According to HSE, cubic AlNY₃ (Pm3̄m) has an average DOS within approximately ±0.2 eV of the Fermi level of 0.334 states/eV per atom.
According to r²SCAN, orthorhombic BaPdSn₄ (Cmcm) has an optical reflectivity R at 450 nm of 64 %, an optical reflectivity R at 550 nm of 65 %, an optical reflectivity R at 633 nm of 70 % and an optical reflectivity R at 650 nm of 71 %.
According to Boltzmann equation in r²SCAN, 6H-SiC (P63mc) has a relative coherence contribution to the lattice thermal conductivity at 300 K (BTE, r2SCAN) of 0.20 %, a max-to-min anisotropy ratio of the phonon thermal conductivity at 300 K from r²SCAN BTE calculations of 1.57, a lowest directional κL at 300 K (r2SCAN, phonon BTE) of 267.52 W m⁻¹ K⁻¹, a mean relative phonon linewidth at 300 K (BTE, r2SCAN) of 0.13 % and a mean κ_lat at T = 300 K obtained by solving the phonon Boltzmann equation with r2SCAN force constants of 369.78 W m⁻¹ K⁻¹. As measured, SiC (P63mc) has a thermal conductivity of 4.9 W/(cm K) (6H, 298 K).
According to r²SCAN+rVV10, tetragonal CdRb₂SnTe₄(110) (I4̄2m) (remark: may be polar) has a surface energy σ of 0.70 J m⁻².